Simulation summary

* monoclinic HgReO4 (mercurous perrhenate) [P2_1/c]: r²SCAN and r²SCAN+rVV10 highest polar longitudinal frequency 1001 cm-1
* rhombohedral MgCa2LiN2 [R3m]: r2SCAN net moment 0.00 μB/atom